Crystal & Symmetry & Functional & Result \\
\hline
MgZnO2 & Pmc21 & GGA-PBE & volume of the unit cell 98.19 Å³; number of atoms in the cell 8 \\
trigonal La$_2$Au$_2$GePb & P3m1, No. 156 & rSCAN & volume of the unit cell 153.0 Å³; number of atoms in the cell 6 \\
Li2CdSiO4 & Pnma & r²SCAN & unit cell volume (32 atoms) 352.6 Å³ \\
tetragonal Zr$_2$Mo$_2$CN & I-4m2, No. 119 & r²SCAN & cell volume V 173.0 Å³; number of formula units Z 2 \\
Ba3Sb2P4 & P21 & r²SCAN & unit cell volume 551.7 Å³; number of atoms in the cell 18 \\
AlGeTe3 & P-31m & HSE06+D3 & unit cell volume (Z = 2) 277.1 Å³ \\
tetragonal BaRu$_4$B$_4$ & P4$_2$/n, No. 86 & r²SCAN & unit cell volume (18 atoms) 235.3 Å³; volume per atom 13.07 Å³ \\
trigonal PdPt$_3$Hg$_2$Te$_6$ & P-3m1, No. 164 & GGA-PBEsol & cell volume 289.1 Å³; number of atoms in the cell 12 \\
Ba2GeO4 & Fddd & rigid-ion Morse (force field) & unit-cell volume 1059 Å³; number of atoms in the cell 56; volume per atom 18.91 Å³ \\
Ba4MnFeWSbO12 & P42mc & r²SCAN & volume of the conventional unit cell 551.6 Å³; number of formula units Z 2 \\
Sc2Pd4ZnIn & R-3m & PET-OMAD-S (machine-learned potential) & cell volume (hexagonal axes, 24 atoms) 389.5 Å³ \\
triclinic Cu$_3$AgPO$_2$ & P-1, No. 2 & r2SCAN+rVV10 & unit cell volume 533.8 Å³; number of atoms in the cell 42 \\
monoclinic LiInHfZrS$_6$ & C2/c, No. 15 & r2SCAN+rVV10 & unit cell volume (80 atoms) 1717 Å³ \\
B3 BeTe & - & revPBE0 & unit cell volume (8 atoms) 181.6 Å³; volume per atom 22.70 Å³ \\
cubic Pb$_2$SnZrO$_6$ & Fm-3m, No. 225 & r²SCAN & conventional cell volume (40 atoms) 557.7 Å³ \\
Ga & Cmce & PET-OMAD-S (machine-learned potential) & unit cell volume 152.7 Å³; number of atoms in the cell 8 \\